1. HoO4Ta (C2/c): r²SCAN conventional cell volume (Z = 4) 289.9 Å³
2. ω-Zr: PET-OMat-S (machine-learned potential) unit cell volume 69.50 Å³, number of atoms in the cell 3